Task: estimate the HSE06 result for antisite sulfur on the aluminum sublattice (SAl) in Mg$_2$Al$_2$S$_5$ in P$\bar{3}$m1, no. 164.
Answer: charge-state transition level (-3/-2) referenced to the VBM 1.99 eV and charge-state transition level (-3/-2) under the CBM 0.95 eV

Q: What does r²SCAN shifted to the HSE06 gap give for Ag$_2$CuF$_4$ in C2/m, no. 12?
A: The index of refraction along b at a wavelength of 589 nm is 1.81, the refractive index at 589 nm in a direction 4° from the a axis is 1.96 and the refractive index approximately perpendicular to (001) at a wavelength of 589 nm is 2.03.

Q: What does HSE06 + spin-orbit coupling give for holes in La$_2$ZrO$_5$ in Pnma, no. 62?
A: The S at carrier concentration 1e+18 cm⁻³ and T = 900 K is 800 μV/K, the S at carrier concentration 1e+19 cm⁻³ and T = 900 K is 602 μV/K, the S at carrier concentration 1e+20 cm⁻³ and T = 900 K is 404 μV/K and the S at carrier concentration 1e+21 cm⁻³ and T = 900 K is 208 μV/K.

Q: What does r²SCAN give for Mg$_6$ZrBi in Amm2, no. 38?
A: The plasma frequency is 2.30 eV, the v$_F$,rms is 3.58 ×10⁵ m/s, the interconnect figure of merit ρλ is 36.4 ×10⁻¹⁶ Ω m², the minimum plasma frequency is 1.88 eV, the maximum plasma frequency is 2.52 eV and the resistivity–mean free path product along the best axis is 31.2 ×10⁻¹⁶ Ω m².

Q: What does r²SCAN give for Zn$_2$PdO$_4$(010) in Cmmm, no. 65?
A: The surface formation energy is 1.04 J m-2.

Task: estimate the r²SCAN result for Pd$_6$CuBi in P4/mmm, no. 123.
Answer: real relative permittivity (n² − k²) at 633 nm -8.2 and ε$_2$ at 633 nm 28

Task: estimate the r²SCAN result for SrMnIn$_3$ in Pm$\bar{3}$m, no. 221 (uniaxially strained by -1% along [001]).
Answer: net magnetic moment μ 0.00 μB per atom

Q: What does r²SCAN+rVV10 give for amorphous Hf54Sc25La21 oxide (remark: a learned potential made the glass; this method failed its lab check; its conductivities tend to be low)?
A: The Allen–Feldman (AF) thermal conductivity at T = 300 K is 0.820 W m⁻¹ K⁻¹ and the D$_{th}$ at 300 K is 0.334 mm²/s.

Q: What does r²SCAN give for FeNiIr6 in P4/mmm?
A: The spontaneous magnetization is 0.24 T and the degree of spin polarisation at the Fermi energy is -22 %.

Task: estimate the PBEsol result for ordered AlAs$_{0.25}$Sb$_{0.75}$ in R3m, no. 160 (using the Ga$_4$AsSb$_3$ cell parameters).
Answer: lowest Γ-point phonon frequency excluding acoustic modes (imaginary reported as negative) 40.90 cm-1

Q: What does r²SCAN with HSE06 band edges give for S on Zn's site in wurtzite ZnS in P63mc?
A: The no. of unpaired electrons for defect charge +2 is 0.00, the no. of unpaired electrons for defect charge +1 is 1, the no. of unpaired electrons for defect charge 0 is 0.00, the no. of unpaired electrons for defect charge -1 is 1 and the no. of unpaired electrons for defect charge -2 is 0.00.

Task: estimate the MGGAC result for RhPt$_2$Ga$_2$ in Cmmm, no. 65.
Answer: DOS within ~0.4 eV of E$_F$ 0.276 states/eV per atom

Task: estimate the r²SCAN + spin-orbit coupling result for holes in CuInTiS$_4$ in Imma, no. 74 (remark: The undoped crystal's own electrons and holes change the coefficient by 10 μV/K or more up to 10¹⁹ per cm³ at 300 K, up to 10²⁰ at 600 K and up to 10²¹ at 900 K, and the second set's often at heavier doping and lower temperature too. Those values hang on the gap, and on giving electrons and holes the same relaxation time. r2SCAN can close a real gap. HSE06 gives these bands a gap of 0.58 eV).
Answer: S at carrier concentration 1e+18 cm⁻³ and T = 300 K 39 μV/K, S at carrier concentration 1e+19 cm⁻³ and T = 300 K 114 μV/K, S at carrier concentration 1e+20 cm⁻³ and T = 300 K 111 μV/K and S at carrier concentration 1e+21 cm⁻³ and T = 300 K 76 μV/K

Q: What does HSE06 give for ordered Pb$_2$ZnSe$_{0.5}$Te$_{2.5}$ in P3m1, no. 156?
A: The theoretical VBM–CBM gap is 0.00 eV.

Task: estimate the r²SCAN result for Mg$_3$Zn$_2$Ga$_2$ in Immm, no. 71.
Answer: plasma frequency 6.98 eV, v$_F$,rms 11.1 ×10⁵ m/s, interconnect figure of merit ρλ 12.0 ×10⁻¹⁶ Ω m², minimum plasma frequency 4.97 eV, maximum plasma frequency 8.94 eV and resistivity–mean free path product along the best axis 8.54 ×10⁻¹⁶ Ω m²

Task: estimate the r²SCAN+rVV10 result for BaGd$_2$Te$_4$ in Pnma, no. 62.
Answer: unsigned on-site spin magnetic moment (Gd, w/ SOC) 7.00 μB

Q: What does r²SCAN give for ZrTaNb in Imma, no. 74?
A: The density of states at the Fermi level is 1.76 per eV per atom.

Task: estimate the SG4 result for substitutional bismuth on the niobium site (BiNb) (site 1 of 2) in TaNb$_2$N$_3$ in P$\bar{3}$m1, no. 164 (1 of 16 replaced).
Answer: substitution energy 6.51 eV

Q: What does r²SCAN give for YZr3 in Cmcm?
A: The V$_{zz}$(Y) is 8.11 ×10²¹ V/m² and the (V$_{xx}$ − V$_{yy}$)/V$_{zz}$ at the Y site is 0.32.

Q: What does HSE06 give for Ca$_3$Al$_2$TiSi$_3$O$_{13}$F$_2$ in P$\bar{1}$, no. 2?
A: The net magnetic moment μ is 0.00 μB per atom.

Q: What does HSE06 give for C$_{10}$H$_{14}$F$_3$NO$_3$S in P2$_1$, no. 4?
A: The theoretical VBM–CBM gap is 4.04 eV.

Q: What does r²SCAN+rVV10 give for BiOCl (001) [P4/nmm] with a Ba$_2$NF (10$\bar{1}$4) [R$\bar{3}$m] overlayer?
A: The ideal work of separation (W$_{sep}$) is 0.599 J m-2, the shortest film–substrate distance is 3.33 Å and the potential step due to the interface dipole is -1.89 eV.

Task: estimate the r²SCAN result for beta-InSe.
Answer: dimensionless Fröhlich hole–LO-phonon coupling strength 0.59 and Fröhlich coupling constant α$_e$ 0.28

Task: estimate the r²SCAN+rVV10 with HSE06 band edges result for antisite tin on the cadmium sublattice (SnCd) in CdSnSbP in Cc, no. 9 (in the growth limit that most favours this defect) (remark: further charges may be stable).
Answer: defect formation enthalpy with the Fermi energy at midgap 0.69 eV

Q: What does r²SCAN+rVV10 give for HfGe$_2$ (021) [Cmcm] with a Cu$_3$Sn (001) [Pmmn] overlayer?
A: The ideal work of separation (W$_{sep}$) is 1.61 J m-2, the shortest film–substrate distance is 2.40 Å and the ΔΦ (Cu$_3$Sn relative to HfGe$_2$) is -0.170 eV.

Q: What does r²SCAN give for BaAl$_2$Si$_2$ in I4/mmm, no. 139?
A: The plasma energy ħω_p along a is 3.0 eV and the plasma frequency ω$_p$ along c is 2.7 eV.

Q: What does r²SCAN + spin-orbit coupling give for Cr$_3$MnAs$_4$ in P2/m, no. 10?
A: The magnetic anisotropy constant K is 0.25 MJ/m³, the magnetic anisotropy energy (MAE) is 0.054 meV per magnetic atom, the anisotropy field B$_a$ is 0.57 T, the hardness parameter κ is 0.51, the theoretical maximum energy product is 242 kJ/m³ and the spin-only magnetisation is 1.10 T.

Task: estimate the r²SCAN result for NiPtZn$_2$ in P4/mmm, no. 123.
Answer: heat of formation -0.44 eV/atom

Q: What does r²SCAN give for Ce$_2$Tc$_3$Cu in C2/m, no. 12?
A: The heat of formation is -0.13 eV/atom.

Task: estimate the r²SCAN+U result for Ba2BiFeO5 in Cmc21.
Answer: V$_{zz}$(Bi) -60.2 ×10²¹ V/m², (V$_{xx}$ − V$_{yy}$)/V$_{zz}$ at the Bi site 0.18, Bi quadrupolar coupling constant C$_Q$ (absolute value) 615 MHz, highest pure quadrupole resonance frequency of bismuth 102 MHz, V$_{zz}$(Fe) 7.34 ×10²¹ V/m² and (V$_{xx}$ − V$_{yy}$)/V$_{zz}$ at the Fe site 0.63

Q: What does r²SCAN give for Rb2KTcO4 in I-4 (at 2.5 GPa)?
A: The lowest Γ-point phonon frequency excluding acoustic modes (imaginary reported as negative) is 69.77 cm-1, the direction-averaged optical dielectric constant is 3.186 and the long-wavelength refractive index n$_∞$ averaged over polarisation directions is 1.785.

Task: estimate the r²SCAN result for BaSb$_2$O$_6$ in P$\bar{3}$1m, no. 162.
Answer: maximum phonon frequency 681 cm-1, ω$_{LO}$,max at Γ 681 cm-1, mean vibrational frequency 368 cm-1, θ$_D$ (from mean phonon frequency) 706 K, largest gap in the phonon spectrum 102 cm-1 and zero-point energy 68.4 meV/atom